First-principles data

* Zr$_{2}$TiN [Immm, orthorhombic]: DFT-r2SCAN quadrupole coupling size (Ti) 53.2 MHz, highest NQR line (Ti) 11.4 MHz, field gradient Vzz (N) -1.79 ×10²¹ V/m², field gradient's asymmetry (N) 0.20, quadrupole coupling size (N) 0.883 MHz, highest NQR line (N) 0.707 MHz
* Mn$_{2}$Pd$_{8}$S [Immm, orthorhombic]: DFT-r2SCAN volume 15 Å³/atom